When orthorhombic copper zinc silicon sulfide is calculated with a fit to the RPA's screening (on r2SCAN's bands), the screening wave vector is 1.31 Å⁻¹.